Calculated properties

With DFT-PBEsol, we obtain for AgVSe2 (R-3m, #166) (remark: not the ground state) a magnetic moment of 2.00 μB/formula unit. Calculations on Ni11Bi3As10 (R-3m, #166) with DFT-r2SCAN yield a magnetic moment of 0.00 μB/formula unit. Calculations on U2Rh3Si5 (Ibam, #72) with DFT-r2SCAN yield a magnetic moment of 0.00 μB/formula unit. Calculations on Cs2NiAs2 (Cmcm) with r²SCAN+rVV10 yield a magnetic moment of 0.00 μB/formula unit. Calculations on LiMn2CuAs2 (P4/nmm, #129) with DFT-r2SCAN yield a magnetic moment of 0.00 μB/formula unit. With r²SCAN+U, we obtain for PaPuV2O8 (P1, #1) a magnetic moment of 7.00 μB/formula unit. Calculations on ThNiSn (F-43m, #216) with DFT-r2SCAN yield a magnetic moment of 0.00 μB/formula unit. Calculations on PtRh2O4 (C2/m, #12) with DFT-r2SCAN yield a magnetic moment of 0.00 μB/formula unit. With r²SCAN+rVV10, we obtain for Rb2KYBr6 (P2_1/c, #14) a magnetic moment of 0.00 μB/formula unit. Calculations on Ni3VO5 (P2/m, #10) with r²SCAN+U yield a magnetic moment of 0.50 μB/formula unit. Calculations on Cu6TeS2 (Fd-3m, #227) with r²SCAN+rVV10 yield a magnetic moment of 0.00 μB/formula unit. With DFT-r2SCAN, we obtain for tetragonal V2O(PO4) a magnetic moment of 5.00 μB/formula unit.